RbAu (rubidium auride) in Fm3̄m by r2SCAN => cell volume V 336.8 Å³, number of atoms in the cell 8
B1 lead selenide by r2SCAN => cell volume V 235.8 Å³, number of formula units Z 4, volume per atom 29.48 Å³